First-principles data

HSE06 gives BaPt [P6<sub>3</sub>/mmc] an incompressibility of 52 GPa.
r2SCAN predicts that Sr3IrIn [Pmmn] has an incompressibility of 23 GPa.